Task: estimate the DFT (PBEsol) result for InGaO2 (indium gallium oxide) (R-3m) (remark: without LO-TO splitting).
Answer: top optical phonon 615 cm⁻¹